Simulation summary

Task: estimate the DFT-r2SCAN result for ZrMnRhIr in F-43m.
Answer: Mn local moment 4.11 μB, Rh local moment 0.54 μB and Ir local moment 0.39 μB

Q: What does r²SCAN+rVV10 give for amorphous Zn27.9Ga9.7Si6.6O55.8 (remark: a learned potential made the glass; this method failed its lab check; its conductivities tend to be low)?
A: The Allen–Feldman thermal conductivity κ_AF at 300 K is 0.706 W m-1 K-1 and the thermal diffusivity κ/(ρc) at 300 K is 0.280 mm²/s.

Q: What does r²SCAN+rVV10 give for OsSbSe in P21/c?
A: The mass density is 10.84 g/cm^3, the ΔE vs. competing phases is -71 meV/atom and the cohesive energy per atom is 4.94 eV/atom.
When it is measured, the density is 10.89 g/cm³ (arsenopyrite type, 298 K, X-ray density).

Q: What does r²SCAN+rVV10 give for C38H12F10N4 in P-1, No. 2?
A: The distance to the convex hull is 354 meV/atom, the cohesive energy per atom is 5.67 eV/atom and the mass density is 1.75 g/cm^3.

Task: estimate the DFT-HSE06 result for Ba3SmInS6 in R-3c, No. 167 (remark: 4f levels left out).
Answer: computed minimum direct energy gap 3.52 eV

Task: estimate the DFT-PBEsol result for NbOsAs in F-43m.
Answer: Hill-averaged Poisson ratio 0.346, polycrystalline longitudinal sound velocity 5.278 km s⁻¹, aggregate shear-wave velocity V_S 2.560 km s⁻¹ and Debye characteristic temperature from elastic data 329.1 K

Task: estimate the PBEsol+DMFT at 600 K with a fixed double counting result for CdTi2Se4 in C2/m, No. 12.
Answer: smaller of the magnetic-ion shares of the valence and conduction band edge states in DMFT, taken as 0 when no gap exists or a wide band sets it 0.00 %

Task: estimate the r²SCAN with HSE06 band edges result for the nitrogen self-interstitial (N_i) in Mg3MoN4 in Pmn2_1, No. 31 (remark: further charges may be stable).
Answer: FWHM at 300 K of the luminescence from electron capture by a centre of charge +1 0.72 eV